First-principles data

Within r2SCAN, tetragonal Mn6AlGe [P4/mmm] is found to have an Im ε_inter at ħω = 0.5 eV of 42, an Im ε_inter at ħω = 0.75 eV of 46, an Im ε_inter at ħω = 1 eV of 38, an Im ε_inter at ħω = 1.25 eV of 27, an Im ε_inter at ħω = 1.5 eV of 24 and an Im ε_inter at ħω = 2 eV of 21.
orthorhombic CuBS2 [Pna2_1] was studied in r2SCAN+rVV10, where its crystal density equals 4.11 g/cc, its decomposition energy (negative if stable) equals -20 meV/atom and its E_coh per atom equals 4.61 eV/atom.